formula	symmetry	theory	non-polar reference's energy above the crystal [meV/atom]
Te₂SO₇	Pmn2₁	r2SCAN+rVV10	155